Computed values

compound  space group  functional  theoretical electronic band gap at the HISS level [eV]  theoretical smallest vertical gap relative to the band gap Eg, both from HISS [eV]
CuAsS  Imm2, No. 44  HISS  0.86  0.34